crystal	symmetry	method	result
9R Li	R-3m	r2SCAN	unit-cell volume (hexagonal axes, 9 atoms) 188.5 Å³
La6PtTe2	P-62m	r2SCAN+rVV10	unit cell volume (9 atoms) 277.6 Å³